Calculated properties

With r²SCAN, we obtain for Ta2AuC (space group P63/mmc) a conventional cell volume of 117.8 Å³ and a number of atoms in the cell of 8.
Calculations on Mg5S4Se (space group R3m) with PET-MAD-S 1.6 (machine-learned potential) yield a cell volume (hexagonal axes) of 702.4 Å³ and a number of formula units Z of 3.
With non-SCC DFTB (tight binding), we obtain for C (space group Fd-3m) a volume of the unit cell of 45.45 Å³ and a number of atoms in the cell of 8.
Calculations on TaNb3Mo3Al (space group R3) with optB86b-vdW yield a unit cell volume (hexagonal axes, 24 atoms) of 402.6 Å³.